Calculated properties

With HSE06 hybrid DFT, we obtain for interstitial Se in Ge4SeS3 [P-1] (remark: further charges may be stable) a transition level (+2/0) above E_v of 0.26 eV, a transition level (+2/0) below E_c of 1.38 eV, a transition level (0/-2) above E_v of 1.06 eV and a transition level (0/-2) below E_c of 0.58 eV.

Calculations on Zr2N2S [P63/mmc] with phonons at Γ and the response to a field (r²SCAN) yield a DC dielectric constant specified in the AMSET settings of 21.7 and an effective polar phonon energy of 66 meV.

With r²SCAN + spin-orbit coupling, we obtain for orthorhombic LaAsS [Pnma] (remark: The undoped crystal's own electrons and holes change the coefficient by 10 μV/K or more up to 10¹⁸ per cm³ at 300 K, up to 10¹⁹ at 600 K and up to 10²⁰ at 900 K, and the second set's often at heavier doping and lower temperature too. Those values, of which some even have their sign reversed, hang on the gap, and on giving electrons and holes the same relaxation time. r2SCAN usually makes a gap too narrow. HSE06 gives these bands a gap of 0.10 eV) a c-axis Seebeck coefficient α_c (undoped, T = 300 K) of 33 μV/K, a c-axis Seebeck coefficient α_c (undoped, T = 600 K) of 28 μV/K and a c-axis Seebeck coefficient α_c (undoped, T = 900 K) of 4 μV/K.

Calculations on a neutral Mo vacancy in Mo15S19 [P63/m] (site 12i at 0.17 0.68 0.13, Mo-rich) with r2SCAN meta-GGA yield an energy of formation with atoms fixed at their unrelaxed positions of 3.06 eV.

With DFT-LDA, we obtain for C14H10B2Cl4O4 [P-1] (remark: doubtful) a harmonic average of the effective mass of holes over crystal directions of 3.493 m_0.

Calculations on AsTeI [R3m] with HSE06+D3 yield a total magnetic moment per atom of 0.0 μ_B/atom.

Calculations on rhombohedral La₃NiRh₈ [R3̄m] with r2SCAN meta-GGA yield a number of electrons in occupied 5d states per La atom of 2.2, a mean energy of the filled lanthanum 5d states measured from the Fermi level of -2.51 eV, a number of electrons in occupied 4f states per La atom of 0.2, a mean energy of the filled lanthanum 4f states measured from the Fermi level of -1.69 eV, a number of electrons in occupied 3d states per Ni atom of 8.7 and a mean energy of the filled nickel 3d states measured from the Fermi level of -1.63 eV.

With r²SCAN+U, we obtain for triclinic Fe₄O₅F₃ [P1] a K_0 of 144 GPa.

With r²SCAN+rVV10, we obtain for monoclinic Rb₅H₃Cl₂ [C2/m] an energy above the convex hull of 21 meV per atom, a cohesive energy of 2.44 eV/atom and a theoretical density of 2.79 g/cm^3.

Calculations on rhombohedral CoAl₃O₆ [R3] (j: 0.6, double counting: following, bands: pbesol, kelvin: 600, wavelength: 633) with PBEsol+DMFT at 600 K with J = 0.6 eV and no U on the anions, paramagnetic, at long wavelengths yield a zero-frequency electronic refractive index n(0) within DMFT of 2.19.

Calculations on triclinic AuI₇ [P1̄] with r²SCAN+rVV10 yield a computed min. direct gap (incl. SOC) of 0.58 eV.

With r²SCAN+rVV10, we obtain for hexagonal BaZnOTe [P6₃mc] (300 K) an intragranular κ_lat along the a axis (grain size 100 nm) of 3.8 W/(m K), an intragranular κ_lat along the b axis (grain size 100 nm) of 3.8 W/(m K) and a c-axis lattice thermal conductivity of a single 100 nm grain of 1.9 W/(m K).

Calculations on tetragonal TaV₂C₃ [P4/nmm] with PET-OMat-S (machine-learned potential) yield a lowest optical-branch frequency at the BZ center (negative for an imaginary mode) of 104.9 1/cm.

Calculations on RbI(110) [Fm3̄m]/TiO₂(110) [P4₂/mnm], fit 2 with r²SCAN+rVV10 yield a work of separation (WoS) of 0.379 J m⁻², a shortest film–substrate distance of 2.73 Å and an interface dipole of -1.06 eV.

With r2SCAN meta-GGA, we obtain for rhombohedral CaPt₂Zn [R3̄m] an imaginary part of the interband dielectric function at 3 eV of 12 and an imaginary part of the interband dielectric function at 5 eV of 5.4.

Calculations on monoclinic double perovskite strontium yttrium niobate (600 K) with r2SCAN meta-GGA yield a median mean free path of heat-carrying phonons of 11 nm, a median heat-carrier speed of 3.1 km/s and a median lifetime of the phonons responsible for heat conduction of 2.7 ps.

With HSE06 hybrid DFT, we obtain for carbon replacing nitrogen in monoclinic PtN₂S₂ [C2/m] a donor level (+1/0) above E_v of 1.50 eV, a donor level (+1/0) below E_c of 1.16 eV, an acceptor level (0/-1) above E_v of 1.98 eV and an acceptor level (0/-1) below E_c of 0.69 eV.

With r²SCAN+rVV10, we obtain for a-Al₂O₃-HfO₂-Ta₂O₅ (molar ratio 38.3:58.2:3.5) (remark: a learned potential made the glass; this method failed its lab check; its conductivities tend to be low) a diffuson thermal conductivity (Allen-Feldman) at 300 K of 0.908 W/(m K) and a thermal diffusivity D at T = 300 K of 0.364 mm²/s.

With r2SCAN meta-GGA, we obtain for monoclinic Ag₅Sn [C2] a bare plasma frequency ω_pl of 6.25 eV, a √⟨v_F²⟩ of 9.87 ×10⁵ m/s, a bulk resistivity × electron mean free path of 13.1 ×10⁻¹⁶ Ω m², a minimum unscreened plasma frequency of 6.20 eV, a maximum Drude plasma frequency of 6.31 eV and a best-axis ρλ of 12.8 ×10⁻¹⁶ Ω m².

With r2SCAN meta-GGA, we obtain for hexagonal MnIr₄Ga [P6̄m2] a mean atomic volume of 14 Å^3/atom.

With r2SCAN meta-GGA, we obtain for the (10-11) surface of Ti2AlN [R3m] (ending in Ti over N and, on the other side, ending in Ti over Al) an average surface formation energy of 2.51 J m⁻² and a directionally averaged mean tensile surface stress f of 0.9 N/m.

Calculations on triclinic C₁₃H₁₆ClN₃O₂S [P1̄] with r²SCAN+rVV10 yield a density of states effective mass for electrons of 9.4 m_0, a N_C (300 K) of 7.2e+20 per cm³, a splitting between the lowest and second-lowest conduction bands of 0.01 eV, a valence-band hole effective mass of 6.2 m_0, a density of states effective mass of holes of 4.3 m_0 and an effective density of states in the valence band at 300 K of 2.2e+20 per cm³.

With RS-DDH, we obtain for orthorhombic gallium(II) sulfide [Pnnm] (uniaxial [100] strain of -1%) a computed band gap of 2.8 eV. In experiments on unstrained GaS (β), the band gap is 2.5 eV (indirect).

Calculations on cobalt replacing silicon in tetragonal silicon disulfide with HSE06 hybrid DFT yield a donor level (+1/0) above E_v of 0.06 eV, a donor level (+1/0) below E_c of 4.15 eV, an acceptor level (0/-1) above E_v of 1.03 eV, an acceptor level (0/-1) below E_c of 3.17 eV, a double acceptor level (-1/-2) above E_v of 2.17 eV and a double acceptor level (-1/-2) below E_c of 2.04 eV.